First-principles data

Task: estimate the PBEsol+DMFT result for WNi₃In₂ [P4/mmm, no. 123].
Answer: Sommerfeld coefficient γ 11.640 mJ/(mol K²)